1. antimony(III) bromide in Pnma, No. 62: r2SCAN+rVV10 unit cell volume (16 atoms) 531.8 Å³
2. Fe48 Ge1 Sn15 in Fmm2, No. 42: DFT (r2SCAN) volume of the conventional unit cell 3594 Å³, number of formula units Z 4
3. La1 Sc1 Y4 in C2/m, No. 12: DFT (r2SCAN) volume of the unit cell 393.5 Å³, number of atoms in the cell 12
4. Bi1 Cs1 Te2 in P6₃/mmc, No. 194: r2SCAN+rVV10 conventional cell volume 322.3 Å³, number of atoms in the cell 8
5. Ge1 Pt3 in C2/m, No. 12: DFT (r2SCAN) unit cell volume 246.3 Å³, number of atoms in the cell 16, volume per atom 15.39 Å³
6. HfZrTi2Si2Ge2 in Pm: DFT (r2SCAN) cell volume 265.8 Å³, number of formula units Z 2, volume per atom 16.61 Å³
7. Ag3 Pd2 Sc3 in P6̄2m, No. 189: DFT (r2SCAN) conventional cell volume (8 atoms) 150.1 Å³
8. magnesium indium selenide in R3̄m, No. 166: r2SCAN+rVV10 cell volume (hexagonal axes) 569.9 Å³, number of formula units Z 3
9. strontium zirconium trioxide in Imma, No. 74: rigid-ion Morse (force field) cell volume V (Z = 4) 282.0 Å³
10. Cu1 Ga1 S1 Se1 in P6̄m2, No. 187: PBE+D3(BJ) volume of the conventional unit cell 171.7 Å³, number of atoms in the cell 8
11. Nb1 Ta1 W2 in P4/mmm, No. 123: DFT-PBEsol volume of the unit cell 65.95 Å³, number of formula units Z 1
12. Cr8 Nb3 Ta1 in P4̄m2, No. 115: PET-OMat-S (machine-learned potential) volume of the conventional unit cell 167.5 Å³, number of formula units Z 1, volume per atom 13.96 Å³
13. Ag1 F6 Rb2 Y1 in Fm3̄m, No. 225: DFT (LDA) unit cell volume 699.3 Å³, number of formula units Z 4
14. Ca5 Cd4 Mg1 O10 in C2/m, No. 12: r2SCAN+rVV10 volume of the unit cell (40 atoms) 514.0 Å³
15. Cs2 Ge3 S8 Zn1 in P2₁/c, No. 14: MS2 (remark: it relaxed far from the starting structure) volume of the unit cell (Z = 4) 1638 Å³
16. Mo1 N2 Ti1 in Pmmn, No. 59: DFT (r2SCAN) cell volume (Z = 2) 77.28 Å³